Task: estimate the GGA-PBEsol result for hcp copper.
Answer: cell volume (2 atoms) 22.71 Å³

Q: What does r²SCAN give for SrCo$_{2}$GeN (space group Cmcm, orthorhombic)?
A: The cell volume is 293.4 Å³, the number of atoms in the cell is 20 and the volume per atom is 14.67 Å³.